Q: What does r2SCAN+rVV10 with HSE06 band edges give for ZrSe3(001) on a Si2N2O(110) substrate?
A: The valence-band edge of ZrSe3 above that of Si2N2O is 1.43 eV and the conduction-band edge of ZrSe3 above that of Si2N2O is -4.27 eV.

Task: estimate the r2SCAN+rVV10 with HSE06 band edges result for Mg2Si(110) on a CsBr(110) substrate.
Answer: valence-band edge of Mg2Si above that of CsBr 4.42 eV and conduction-band edge of Mg2Si above that of CsBr -0.606 eV

Q: What does r2SCAN+rVV10 with HSE06 band edges give for I4/mmm Ba4Sb2O(001) on Cm AlGa3N4(010) [wurtzite (11-20)]?
A: The valence-band edge of Ba4Sb2O above that of AlGa3N4 is 2.57 eV and the conduction-band edge of Ba4Sb2O above that of AlGa3N4 is -0.207 eV.

Q: What does r2SCAN+rVV10 with HSE06 band edges give for RbErS2(10-14) on an InP(110) substrate (remark: 4f levels left out)?
A: The valence-band edge of RbErS2 above that of InP is -0.909 eV and the conduction-band edge of RbErS2 above that of InP is 0.872 eV.

Task: estimate the r2SCAN+rVV10 with HSE06 band edges result for Cu3TaS4(110) on a Si(110) substrate, coincidence cell 2.
Answer: valence-band edge of Cu3TaS4 above that of Si -0.774 eV and conduction-band edge of Cu3TaS4 above that of Si 0.957 eV

Task: estimate the r2SCAN+rVV10 with dielectric-dependent hybrid r2SCAN band edges result for CuInS2(110) on a SiGe(110) substrate (remark: not checked against measurements).
Answer: valence-band edge of CuInS2 above that of SiGe -0.81 eV and conduction-band edge of CuInS2 above that of SiGe -0.67 eV

Task: estimate the r2SCAN+rVV10 with HSE06 band edges result for P4/nmm BaHCl(101) on Pm-3m KTaO3(110).
Answer: valence-band edge of BaHCl above that of KTaO3 0.85 eV and conduction-band edge of BaHCl above that of KTaO3 1.86 eV

Q: What does r2SCAN+rVV10 with HSE06 band edges give for Pnma K2SO4(001) on P42/mnm MgF2(100)?
A: The valence-band edge of K2SO4 above that of MgF2 is 2.47 eV and the conduction-band edge of K2SO4 above that of MgF2 is 0.416 eV.

Task: estimate the r2SCAN+rVV10 with HSE06 band edges result for Fm-3m NaCl(110) on Pnma SrGd2O4(001) (remark: 4f levels left out).
Answer: valence-band edge of NaCl above that of SrGd2O4 -2.11 eV and conduction-band edge of NaCl above that of SrGd2O4 -0.511 eV

Q: What does r2SCAN+rVV10 with HSE06 band edges give for ScAlN2(010) [wurtzite (10-10)] on a Sr2Ta2O7(010) substrate, coincidence cell 2?
A: The valence-band edge of ScAlN2 above that of Sr2Ta2O7 is 3.33 eV and the conduction-band edge of ScAlN2 above that of Sr2Ta2O7 is 3.18 eV.

Task: estimate the r2SCAN+rVV10 result for InGaP2(100) [zincblende (110)] on an AlInP2(100) [zincblende (110)] substrate (remark: not checked against measurements).
Answer: valence-band edge of InGaP2 above that of AlInP2 0.26 eV and conduction-band edge of InGaP2 above that of AlInP2 -0.16 eV

Q: What does r2SCAN+rVV10 with HSE06 band edges give for Fm-3m NaH(100) on Fd-3m Ge(111), fit 3?
A: The valence-band edge of NaH above that of Ge is -2.75 eV and the conduction-band edge of NaH above that of Ge is 1.47 eV.

Q: What does r2SCAN+rVV10 with HSE06 band edges give for monoclinic BiVO4(010) on a 4H SiC(11-20) substrate?
A: The valence-band edge of BiVO4 above that of SiC is -1.20 eV and the conduction-band edge of BiVO4 above that of SiC is -1.21 eV.

Q: What does r2SCAN+rVV10 give for CuInSe2(110) on an AlInAs2(100) [zincblende (110)] substrate (remark: not checked against measurements)?
A: The valence-band edge of CuInSe2 above that of AlInAs2 is 0.21 eV and the conduction-band edge of CuInSe2 above that of AlInAs2 is -0.91 eV.

Task: estimate the r2SCAN+rVV10 with HSE06 band edges result for rhombohedral Ga2O3(0001) on an AlPO4(0001) substrate.
Answer: valence-band edge of Ga2O3 above that of AlPO4 0.874 eV and conduction-band edge of Ga2O3 above that of AlPO4 -2.33 eV

Q: What does r2SCAN+rVV10 with HSE06 band edges give for P42/mnm SnO2(100) on R-3c TeO3(10-11)?
A: The valence-band edge of SnO2 above that of TeO3 is 0.135 eV and the conduction-band edge of SnO2 above that of TeO3 is -0.159 eV.

Task: estimate the r2SCAN+rVV10 with HSE06 band edges result for BeO(11-20) on a BeAl2O4(010) substrate, coincidence cell 2.
Answer: valence-band edge of BeO above that of BeAl2O4 0.236 eV and conduction-band edge of BeO above that of BeAl2O4 1.42 eV

Task: estimate the r2SCAN+rVV10 with HSE06 band edges result for cubic SrZrO3(110) on a Li2O(111) substrate.
Answer: valence-band edge of SrZrO3 above that of Li2O -0.69 eV and conduction-band edge of SrZrO3 above that of Li2O -2.50 eV

Q: What does r2SCAN+rVV10 with HSE06 band edges give for trigonal La2O3(01-11) on a TaON(100) substrate?
A: The valence-band edge of La2O3 above that of TaON is -0.41 eV and the conduction-band edge of La2O3 above that of TaON is 1.78 eV.

Task: estimate the r2SCAN+rVV10 with HSE06 band edges result for AlGaAs2(001) [zincblende (100)] on a Cu2CdSnS4(001) substrate.
Answer: valence-band edge of AlGaAs2 above that of Cu2CdSnS4 1.09 eV and conduction-band edge of AlGaAs2 above that of Cu2CdSnS4 1.77 eV

Q: What does r2SCAN+rVV10 with HSE06 band edges give for Ibam SiS2(100) on Pn-3m SiC2N4(111)?
A: The valence-band edge of SiS2 above that of SiC2N4 is 0.60 eV and the conduction-band edge of SiS2 above that of SiC2N4 is -1.09 eV.

Task: estimate the r2SCAN+rVV10 with HSE06 band edges result for SrMg2As2(0001) on a Cs2PbCl6(111) substrate.
Answer: valence-band edge of SrMg2As2 above that of Cs2PbCl6 1.42 eV and conduction-band edge of SrMg2As2 above that of Cs2PbCl6 0.850 eV

Q: What does r2SCAN+rVV10 with HSE06 band edges give for R-3m YOF(0001) on P42/mnm TiO2(110)?
A: The valence-band edge of YOF above that of TiO2 is -0.349 eV and the conduction-band edge of YOF above that of TiO2 is 2.94 eV.

Task: estimate the r2SCAN+rVV10 with HSE06 band edges result for GaSb(110) on a NaMgF3(001) substrate.
Answer: valence-band edge of GaSb above that of NaMgF3 6.30 eV and conduction-band edge of GaSb above that of NaMgF3 -2.70 eV

Q: What does r2SCAN+rVV10 with HSE06 band edges give for NdOBr(001) on a ZnSe2(100) substrate (remark: 4f levels left out)?
A: The valence-band edge of NdOBr above that of ZnSe2 is -2.40 eV and the conduction-band edge of NdOBr above that of ZnSe2 is 1.44 eV.

Q: What does r2SCAN+rVV10 with HSE06 band edges give for PbI2(0001) on a CaI2(0001) substrate?
A: The valence-band edge of PbI2 above that of CaI2 is 0.402 eV and the conduction-band edge of PbI2 above that of CaI2 is -1.68 eV.

Task: estimate the r2SCAN+rVV10 with HSE06 band edges result for TaBO4(110) on a ThCl4(101) substrate.
Answer: valence-band edge of TaBO4 above that of ThCl4 -1.43 eV and conduction-band edge of TaBO4 above that of ThCl4 -1.21 eV

Task: estimate the r2SCAN+rVV10 with HSE06 band edges result for F-43m SiC(110) on Fd-3m La2Hf2O7(110).
Answer: valence-band edge of SiC above that of La2Hf2O7 1.35 eV and conduction-band edge of SiC above that of La2Hf2O7 -2.33 eV

Task: estimate the r2SCAN+rVV10 with HSE06 band edges result for AlInAs2(001) [zincblende (100)] on a cubic CdS(100) substrate, coincidence cell 2 (remark: not checked against measurements).
Answer: valence-band edge of AlInAs2 above that of CdS 1.02 eV and conduction-band edge of AlInAs2 above that of CdS 0.31 eV

Task: estimate the r2SCAN+rVV10 with HSE06 band edges result for CaMg2Bi2(0001) on a BaWO4(001) substrate.
Answer: valence-band edge of CaMg2Bi2 above that of BaWO4 5.63 eV and conduction-band edge of CaMg2Bi2 above that of BaWO4 -0.0177 eV

Q: What does r2SCAN+rVV10 with HSE06 band edges give for ZnSe(110) on a CrN(100) substrate?
A: The valence-band edge of ZnSe above that of CrN is -0.24 eV and the conduction-band edge of ZnSe above that of CrN is 0.48 eV.

Q: What does r2SCAN+rVV10 with HSE06 band edges give for NbFeSb(110) on a SrN6(011) substrate?
A: The valence-band edge of NbFeSb above that of SrN6 is 2.30 eV and the conduction-band edge of NbFeSb above that of SrN6 is -1.36 eV.